{"compound": "monoclinic Nb6C5", "method": "r2SCAN", "phonon-limited resistivity at 300 K along the best direction in r2SCAN [μΩ cm]": 28.55}